DFT results

1. BaCo2SbF8 (No. 2): r²SCAN+U Ba 5p orbital occupancy per atom 5.9, Ba 5p-band center vs. E_F (occupied states) -13.76 eV, Co 3d orbital occupancy per atom 7.5, Co 3d-band center vs. E_F (occupied states) -3.46 eV, Sb 5s orbital occupancy per atom 1.9, Sb 5s-band center vs. E_F (occupied states) -9.37 eV
2. ZnAlSn2As4 (No. 121): r²SCAN+rVV10 Zn 3d orbital occupancy per atom 10, Zn 3d-band center vs. E_F (occupied states) -8.29 eV, Al 3p orbital occupancy per atom 1.8, Sn 5s orbital occupancy per atom 1.4, Sn 5s-band center vs. E_F (occupied states) -8.56 eV, Sn 5p orbital occupancy per atom 2.2
3. U3Pt3Sn4 (No. 220): r2SCAN U 6d orbital occupancy per atom 2.7, U 6d-band center vs. E_F (occupied states) -2.76 eV, U 5f orbital occupancy per atom 2.9, U 5f-band center vs. E_F (occupied states) -0.67 eV, Pt 5d orbital occupancy per atom 8.8, Pt 5d-band center vs. E_F (occupied states) -3.81 eV
4. AgScTe2 (No. 113): r²SCAN+rVV10 Te 5p orbital occupancy per atom 4.7, occupied Te 5p band centre relative to the VBM -3.02 eV